1. HfMo (Cmme): DFT-PBEsol wavenumber of the lowest-lying optical phonon at the Brillouin zone centre (negative if imaginary) 40.91 1/cm
2. Pb4SnTe5 (R-3m), -2% biaxial strain in the (0001) plane: GFN1-xTB (tight binding) wavenumber of the lowest-lying optical phonon at the Brillouin zone centre (negative if imaginary) 48.00 1/cm